{"formula": "a-ZrO2/crystalline PtTa interface, with 4.5 interfacial O atoms per nm²", "xc": "r²SCAN", "remark": "a learned potential made the glass", "electrode work function (WF) after interface cleavage [eV]": 5.744, "unrelaxed work of separation [J m-2]": 4.221}
{"formula": "a-HfO2/crystalline Zr3AlC4 interface", "xc": "r²SCAN", "remark": "a learned potential made the glass", "electrode work function (WF) after interface cleavage [eV]": 4.145, "unrelaxed work of separation [J m-2]": 2.811}
{"formula": "a-ZrO2/CaIn interface", "xc": "r²SCAN", "remark": "a learned potential made the glass", "electrode work function (WF) after interface cleavage [eV]": 2.802, "unrelaxed work of separation [J m-2]": 2.680}
{"formula": "Ta3Ca on amorphous Al2O3", "xc": "r²SCAN", "remark": "a learned potential made the glass", "electrode work function (WF) after interface cleavage [eV]": 2.701, "unrelaxed work of separation [J m-2]": 2.219}
{"formula": "a-HfO2/BeTl interface", "xc": "r²SCAN", "remark": "a learned potential made the glass", "electrode work function (WF) after interface cleavage [eV]": 4.009, "unrelaxed work of separation [J m-2]": 2.024}
{"formula": "a-HfO2/Ta3Sb interface", "xc": "r²SCAN", "remark": "a learned potential made the glass", "electrode work function (WF) after interface cleavage [eV]": 4.25, "unrelaxed work of separation [J m-2]": 0.998}
{"formula": "a-Al2O3/largely disordered Sc3Ti interface, with 2 interfacial O atoms per nm²", "xc": "r²SCAN", "remark": "a learned potential made the glass", "electrode work function (WF) after interface cleavage [eV]": 3.239, "unrelaxed work of separation [J m-2]": 4.495}
{"formula": "a-Al2O3/largely disordered CaHf interface, with 4.5 interfacial O atoms per nm²", "xc": "r²SCAN", "remark": "a learned potential made the glass", "electrode work function (WF) after interface cleavage [eV]": 2.857}
{"formula": "a-Al2O3/crystalline WZr interface, with 4.5 interfacial O atoms per nm²", "xc": "r²SCAN", "remark": "a learned potential made the glass", "electrode work function (WF) after interface cleavage [eV]": 3.787, "unrelaxed work of separation [J m-2]": 2.665}
{"formula": "a-HfO2/ReZr interface", "xc": "r²SCAN", "remark": "a learned potential made the glass", "electrode work function (WF) after interface cleavage [eV]": 3.350, "unrelaxed work of separation [J m-2]": 3.464}